Calculated properties

When Sc5P4S (space group I4/mmm) is calculated with PET-OMat-S (machine-learned potential), the unit cell volume (20 atoms) is 372.1 Å³.
We ran r²SCAN on RuPdSrO6 (space group #149) and found that its unit cell volume (9 atoms) is 123.9 Å³ and its volume per atom is 13.77 Å³.